{"formula": "Na6SrI8", "sg": "Fm-3m, no. 225", "xc": "r2SCAN+rVV10", "bulk/shear modulus ratio": 1.67, "v_l [km/s]": 2.74, "transverse sound velocity [km/s]": 1.58, "average sound velocity [km/s]": 1.75, "Debye temperature θ_D [K]": 159, "minimum phonon thermal conductivity [W/m-K]": 0.31}